We ran r²SCAN+U+rVV10 on molybdenum diiodide (MoI2) (Cmce, no. 64) and found that its volume of the unit cell (Z = 24) is 2534 Å³.